DFT results

compound & symmetry & method & remark & result \\
\hline
CsSb2Se4 & P-1 & PBEsol & - & unit cell volume 418.8 Å³; number of formula units Z 2; volume per atom 29.92 Å³ \\
Mn2ClI5 & Amm2 & r2SCAN+rVV10 & - & cell volume 530.3 Å³; number of atoms in the cell 16 \\
NiV2 & I4/mmm & r²SCAN & - & cell volume 75.60 Å³; number of atoms in the cell 6; volume per atom 12.60 Å³ \\
PtPdSb2 & P-3m1 & r²SCAN & - & cell volume V 83.16 Å³; number of formula units Z 1 \\
Li2Be2CSe & P4mm & PBE+D3(BJ) & - & unit cell volume (6 atoms) 64.22 Å³ \\
CuSrPF & P4/nmm & r2SCAN+rVV10 & - & unit cell volume (Z = 2) 135.0 Å³ \\
NiTiSb & F-43m & PBE+U & - & conventional cell volume (12 atoms) 211.2 Å³ \\
AlMnV2 & P42/mmc & PBEsol & - & cell volume 99.50 Å³; number of formula units Z 2 \\
Bi2SnPb & R3m & PBE & - & volume of the unit cell (hexagonal axes, 12 atoms) 413.0 Å³ \\
Cd3Po2Se & Imm2 & r²SCAN & - & unit-cell volume (Z = 2) 419.5 Å³; volume per atom 34.96 Å³ \\
ZnCuHf & P-6m2 & MACE-MPA-0 (machine-learned potential) & - & unit cell volume (3 atoms) 48.28 Å³ \\
Pd10VHf & C2/m & BEEF-vdW & doubtful & unit-cell volume (Z = 2) 379.5 Å³ \\
potassium sulfite & P-3m1 & r²SCAN & - & unit cell volume (Z = 2) 212.9 Å³ \\
Co8WTa2Ti & P3m1 & PBEsol & - & cell volume 142.9 Å³; number of atoms in the cell 12 \\
Ni2FeCo & Pmmm & MEAM (force field) & not the ground state & unit-cell volume 45.13 Å³; number of atoms in the cell 4; volume per atom 11.28 Å³ \\
Pt3LaB & Pm-3m & PET-OMAD-S (machine-learned potential) & - & unit cell volume 84.40 Å³; number of formula units Z 1 \\